DFT results

Within MACE-MPA-0 (machine-learned potential), Ba3Ti2ZrO9 (Cmmm) is found to have a conventional cell volume (30 atoms) of 416.1 Å³ and a volume per atom of 13.87 Å³.
Within DFT (PBE), WNbSi4 (Cmme, #67) is found to have a conventional cell volume of 343.0 Å³, a number of formula units Z of 4 and a volume per atom of 14.29 Å³.
Mn3Pd2Ga (C2/m, #12) was studied in r2SCAN meta-GGA, where its conventional cell volume equals 180.0 Å³ and its number of formula units Z equals 2.
Within DFT (PBE), NbCo2Cu (P4/mmm, #123) is found to have a conventional cell volume (Z = 1) of 51.16 Å³ and a volume per atom of 12.79 Å³.